Computed values

compound, space group, case, method, remark, result
zinc-blende InP, F-43m, P vacancy, DD-RSH-CAM, further charges may be stable, trap level E_t − E_v (+/-) 1.14 eV; trap depth E_c − E_t (+/-) 0.31 eV
Rb2SbB3O8, P21/c, "Be on B's site, site 4e at 0.1 0.17 0.71", HSE06, -, trap level E_t − E_v (0/-) 1.52 eV; trap depth E_c − E_t (0/-) 4.15 eV